First-principles data

With LDA, we obtain for VTa (P4/nmm) a unit-cell volume of 60.05 Å³ and a number of atoms in the cell of 4. Calculations on SnSrP (P4/nmm) with HSE12s yield a unit-cell volume of 171.1 Å³ and a number of formula units Z of 2. With r2SCAN+rVV10, we obtain for SnCs₄SeCl₄ (P2₁/m) a unit-cell volume (Z = 2) of 774.0 Å³ and a volume per atom of 38.70 Å³. With MS-PBEl, we obtain for Sc₂S₂Se (Immm) a unit-cell volume (Z = 2) of 235.1 Å³. With r²SCAN, we obtain for ThCr₄La₁₁N₂₀ (C2) a unit-cell volume (Z = 2) of 1064 Å³. With r²SCAN, we obtain for Zn₃SmP₃ (P6₃/mmc) a unit-cell volume of 276.1 Å³, a number of atoms in the cell of 14 and a volume per atom of 19.72 Å³. With PET-OMat-S (machine-learned potential), we obtain for AgAlSnS4 (I-4) a unit-cell volume (14 atoms) of 347.1 Å³ and a volume per atom of 24.79 Å³. With GAM, we obtain for Ga₃In₄P₃As₄ (R3m) a unit-cell volume (hexagonal axes) of 1106 Å³ and a number of atoms in the cell of 42. With r²SCAN, we obtain for Al₂Au₂AgY (P-3m1) a unit-cell volume of 114.1 Å³ and a number of formula units Z of 1. Calculations on Hg₂AgBS₄ (Pmn2₁) with r²SCAN yield a unit-cell volume of 333.1 Å³ and a number of formula units Z of 2. Calculations on Cd₄SSe₂Te (Pmm2) with Stillinger-Weber (force field) yield a unit-cell volume of 227.2 Å³ and a number of formula units Z of 1. With r2SCAN+rVV10, we obtain for SrTl₂Cl₄ (P4/mmm) a unit-cell volume of 193.3 Å³ and a number of formula units Z of 1. Calculations on GeSi₃ (P3m1) with PET-OMAD-S (machine-learned potential) yield a unit-cell volume of 82.36 Å³ and a number of formula units Z of 1. With r²SCAN, we obtain for Cd₂CuAs₂O₈ (P-1) a unit-cell volume of 177.4 Å³ and a number of formula units Z of 1. With r²SCAN, we obtain for La3ScGe3 (Pnma) a unit-cell volume (28 atoms) of 823.8 Å³ and a volume per atom of 29.42 Å³. With r2SCAN+SOC, we obtain for CuRuWTi (P4mm) a unit-cell volume (4 atoms) of 57.27 Å³. With PBEsol, we obtain for ZnBaOTe (P3m1) a unit-cell volume of 99.39 Å³ and a number of atoms in the cell of 4. Calculations on AlCdSbSe (R3m) with LDA yield a unit-cell volume (hexagonal axes) of 330.5 Å³ and a number of formula units Z of 3. Calculations on Zn6GeO8 (P-42m) with r²SCAN yield a unit-cell volume (15 atoms) of 184.3 Å³. With r2SCAN+U, we obtain for Mo₃₁O₄₈Se (R3) a unit-cell volume (hexagonal axes, 240 atoms) of 2902 Å³. Calculations on Zr₂SrBaO₆ (I-42m) with PBEsol yield a unit-cell volume (20 atoms) of 282.5 Å³. With PBEsol, we obtain for CuAuO₄ (Amm2) a unit-cell volume (12 atoms) of 131.2 Å³. With HSE06, we obtain for LaTaNbPt2 (I-4m2) a unit-cell volume (Z = 2) of 214.0 Å³. Calculations on Zn₂Cd₂SeTe₃ (Amm2) with Stillinger-Weber (force field) yield a unit-cell volume of 471.8 Å³ and a number of atoms in the cell of 16. With SevenNet-0+D3(BJ) (machine-learned potential), we obtain for VBiO₄ (C2) a unit-cell volume (12 atoms) of 180.0 Å³. With EAM (force field), we obtain for CuNiPtTa (I-4m2) a unit-cell volume of 106.2 Å³ and a number of atoms in the cell of 8. With HSEsol, we obtain for L10 PtCo (remark: doubtful: the cell isn't fully relaxed) a unit-cell volume (2 atoms) of 27.57 Å³ and a volume per atom of 13.78 Å³. Calculations on In₂IrSr₂ (C2/m) with PBEsol yield a unit-cell volume of 558.2 Å³, a number of atoms in the cell of 20 and a volume per atom of 27.91 Å³. Calculations on MoW₃S₁₂ (P4mm) with PBEsol yield a unit-cell volume of 462.2 Å³, a number of atoms in the cell of 16 and a volume per atom of 28.89 Å³. With r2SCAN+U, we obtain for Cu₃CrP₄O₁₆ (Pm) a unit-cell volume of 284.4 Å³ and a number of formula units Z of 1. Calculations on Al₂InP₃ (Immm) with PBEsol yield a unit-cell volume of 209.4 Å³ and a number of formula units Z of 2. With PBEsol, we obtain for InFeMnV (F-43m) (remark: doubtful) a unit-cell volume (Z = 4) of 208.4 Å³ and a volume per atom of 13.02 Å³.